{"formula": "Cd2Si2P3As", "sg": "#5", "xc": "r2SCAN", "V/N [Å³ per atom]": 21.9}